Calculated properties

- metaboric acid (No. 19): r²SCAN density 2.58 g/cm³, energy above competing phases 34 meV/atom, cohesive energy 5.53 eV/atom [experiment: HBO2 (cubic, P-43n): density = 2.487 g/cm³ (single crystal)]
- Cs2Zn3Se4 (No. 72): HSE06 computed band gap 3.29 eV
- Hg4Nb3S6 (No. 189): r²SCAN+rVV10 volume 20.0 Å³/atom
- Tl2CdCl4 (No. 139): vdW-DF2 volume 33.8 Å³/atom